{"formula": "LuBiO2S", "sg": "P3m1, #156", "xc": "r2SCAN", "unit cell volume [Å³]": 84.82, "number of formula units Z": 1}
{"formula": "VMn2Zn", "sg": "P4/mmm, #123", "xc": "r2SCAN", "volume of the unit cell (Z = 1) [Å³]": 56.24}
{"formula": "SbSiTe3", "sg": "R-3, #148", "xc": "rev-vdW-DF2", "unit cell volume (hexagonal axes, Z = 6) [Å³]": 966.0, "volume per atom [Å³]": 32.20}
{"formula": "TiGeO4", "sg": "C2/m", "xc": "PBEsol", "cell volume V [Å³]": 262.4, "number of formula units Z": 4, "volume per atom [Å³]": 10.94}